Computed values

Crystal  Space group  System  Theory  Remark  Result
I4/mmm In(001) on P-31m CaSb2O6(10-12)  -  -  r2SCAN+rVV10  -  d_min (film–substrate) 2.10 Å; interfacial dipole shift -0.37 eV
BaRhAuSb2  P4/nmm  -  r2SCAN+rVV10  -  calculated SOC-corrected band gap 0.00 eV
Cu2Al2TeS3  C2  -  r²SCAN  -  formation energy -0.8 eV/atom
ScRhAu4  C2/m  -  GGA-PBEsol  -  lowest q = 0 optical phonon frequency ν_opt (minus sign if imaginary) 53.90 1/cm; e-ph coupling constant 0.291; electronic mean free path at T = 300 K 8.329 nm
NaTaO2  P6_3/mmc  -  r2SCAN + SOC  -  VB spin splitting 0.00 meV; linear-in-k valence-band spin-splitting parameter 0.00 eV Å; CB spin splitting 0.00 meV; spin-splitting parameter α of the conduction band 0.00 eV Å
alpha-TeO2  P4_12_12  neutral point defect V_{Te}, Te-rich limit  r²SCAN  -  formation energy of the unrelaxed defect 9.50 eV; total moment difference (final − initial) 2 μ_B
amorphous Al0.8Si0.2N1.07 on monolayer WSe2  -  -  r2SCAN with hybrid band edges  a learned potential made the glass; this method failed its lab check  conduction band offset (CBO, Al0.8Si0.2N1.07 relative to WSe2) 1.267 eV; valence band offset (VBO, hole barrier) 1.153 eV
CsPbPS4  Pnma  -  r2SCAN+rVV10  -  electron effective mass 0.81 m0